[r²SCAN] BaSrTi2O6 in Cm: unit-cell volume = 249.4 Å³, number of atoms in the cell = 20
[GGA-PBE] Hf10CrSb5 in I422: unit-cell volume (32 atoms) = 677.8 Å³, volume per atom = 21.18 Å³
[r²SCAN] Al5AsSb4 in Imm2, orthorhombic: unit-cell volume = 560.8 Å³, number of formula units Z = 2
[HSE06] Ta6W5Nb in Immm, orthorhombic: unit-cell volume = 406.1 Å³, number of formula units Z = 2